Calculated properties

| Formula | Space group | Case | Functional | Result |
|---|---|---|---|---|
| BaZn2Al | Cmcm | - | MACE-MPA-0 (machine-learned potential) | average volume per atom 25.4 Å³ per atom |
| Cs2ZnPdF6 | Fm-3m | - | HSE06 hybrid DFT | calculated E_gap 3.29 eV |
| Ga2CrSbO8 | Cmmm | - | r2SCAN+U | number of electrons in occupied 4s states per Ga atom 0.5; centre of gravity of the occupied Ga 4s states with respect to the top of the valence band -6.33 eV; number of electrons in occupied 4p states per Ga atom 0.7; centre of gravity of the occupied Ga 4p states with respect to the top of the valence band -4.26 eV; number of electrons in occupied 3d states per Cr atom 3.9; centre of gravity of the occupied Cr 3d states with respect to the top of the valence band -3.71 eV |
| Cu2ZnGeTeS3 | Cm | - | r2SCAN meta-GGA | density of states effective mass for electrons 0.17 mₑ; effective density of states in the conduction band at 300 K 1.7e+18 per cm³; energy of the next conduction band above the lowest one 1.26 eV; hole effective mass m_p* 0.59 mₑ; valence-band density-of-states effective mass 1.3 mₑ; VB effective density of states at 300 K 3.7e+19 per cm³ |
| Ni2PtZn | I4/mmm | - | r2SCAN meta-GGA | number of electrons in occupied 3d states per Ni atom 8.9; barycentre of the filled part of the Ni 3d band referenced to the Fermi energy -1.88 eV; number of electrons in occupied 5d states per Pt atom 9.2; barycentre of the filled part of the Pt 5d band referenced to the Fermi energy -3.85 eV; number of electrons in occupied 3d states per Zn atom 10; barycentre of the filled part of the Zn 3d band referenced to the Fermi energy -7.49 eV |
| RaZnP2O7 | P-1 | - | r2SCAN meta-GGA | E_hull 0.0 meV/atom; cohesive energy 5.29 eV atom⁻¹; ρ 5.13 g/cm³; spin-orbit-corrected formation energy per atom -2.601 eV atom⁻¹ |
| Hf8O15 | P1 | - | r2SCAN meta-GGA | modulus of elasticity in shear 111 GPa; Young's modulus E 283 GPa |
| hexagonal perovskite cesium copper trichloride | P6_122 | - | r2SCAN+rVV10 and HSE06 | static relative permittivity 6.6 |
| Be2Ga3BO8 | R3 | - | r2SCAN meta-GGA | average volume per atom 10.0 Å³ per atom |
| CaPd4P2 | Cmmm | - | r2SCAN meta-GGA | bulk resistivity times mean free path along the axis where the product is largest 23.6 ×10⁻¹⁶ Ω m² |
| TlTaSe3(001) | Pnma | 14.7 Å thick | HSE06 hybrid DFT | surface electron affinity χ 4.56 eV |
| Ti5Ga | P-62m | - | r2SCAN meta-GGA | formation energy -0.18 eV atom⁻¹ |
| VPd | Pmma | +1.5% uniaxial deformation along [100] | HSE12 | lowest zone-centre optic mode frequency (negative when imaginary) -348.6 cm-1 |
| C20H26CoF8N4O10(001) | P-1 | outermost layer F (out of CFH), subsurface F (out of FH2), a half-occupied layer of H and C2O2, from the bulk band edges | HSE06 hybrid DFT | surface electron affinity χ 1.96 eV |
| BaSi2As2 | P4_2mc | - | HSE06 hybrid DFT | calculated E_gap 0.80 eV |
| defect chalcopyrite cadmium gallium selenide | - | - | strained cells' levels (r2SCAN, without spin-orbit coupling) | hole deformation potential 1.6 eV |